C4H4CdCl2N6 (C2/c) was studied in r²SCAN+rVV10, where its elastic constant (C11) equals 27.2 GPa, its elastic constant (C12) equals 14.1 GPa, its elastic constant (C13) equals 19.1 GPa, its elastic constant (C22) equals 19.0 GPa, its elastic constant (C23) equals 15.1 GPa and its elastic constant (C33) equals 41.7 GPa.
Within r²SCAN+rVV10, InS6Sb3 (P21/m) is found to have an elastic constant (C44) of 10.6 GPa, an elastic constant (C55) of 6.0 GPa, an elastic constant (C66) of 0.3 GPa, an elastic constant (C15) of -2.4 GPa, an elastic constant (C25) of 0.9 GPa and an elastic constant (C35) of 4.9 GPa.
Within r2SCAN, Ba5SrGa4 (C2/m) is found to have a bulk modulus of 10 GPa.
Within r2SCAN, Ba2CuAu3 intermetallic (Fmmm) is found to have a states at Fermi level with spin-orbit coupling of 0.37 per eV per atom.
Within r²SCAN+U, the cesium barium cobalt fluoride CsBa2Co2F11 (I-4m2) is found to have an electron density of states mass of 19 m_e, an effective density of conduction states at 300 K of 2.1e+21 per cm³, a distance to the next conduction band of its spin of 0.15 eV, a hole mass of 19 m_e, a hole density of states mass of 17 m_e and an effective density of valence states at 300 K of 1.8e+21 per cm³.
Within r²SCAN+rVV10, the (10-10) surface plane of cesium niobium chloride Cs3NbCl8 (P63mc) is found to have a surface energy of 0.24 J/m².
Within r2SCAN, the calcium palladium germanide Ca3Pd4Ge4 (I-43m) is found to have a volume of 20.7 Å³ per atom.
Am4NiCu3 intermetallic (Pm) was studied in r2SCAN, where its volume equals 22.4 Å³ per atom.
Within r2SCAN, the calcium lanthanum silicide CaLa2Si6 (P6/mmm) is found to have a unscreened plasma energy of free electrons of 5.36 eV, a least unscreened plasma energy over polarisations of 3.53 eV, a lowest plasmon of 14.11 eV, a plasmonic quality −ε1/ε2 at 633 nm of 1.0, a sunlight absorbed by an opaque piece of 34 % and a daylight through a 10 nm film of 39 %.
F8H2IrNa2 (C2/m) was studied in r2SCAN, where its field gradient Vzz (Na) equals 0.34 ×10²¹ V/m², its field gradient's asymmetry (Na) equals 0.76, its quadrupole coupling size (Na) equals 0.858 MHz, its highest NQR line (Na) equals 0.468 MHz, its field gradient Vzz (H) equals 2.96 ×10²¹ V/m² and its field gradient's asymmetry (H) equals 0.00.
Within MACE-MPA-0+D3(BJ) (machine-learned potential), RbCdIrBr5Cl (P1) is found to have a volume of 33.4 Å³ per atom.
Mg2Zn3SSe4 (R3m) was studied in PBEsol, where its hole mass (harmonic mean over directions) equals 0.355 m_e, its shear modulus (Hill average) equals 21.27 GPa, its Young's modulus (Hill average) equals 56.92 GPa, its elastic constant C11 equals 93.48 GPa and its elastic constant C12 equals 41.93 GPa.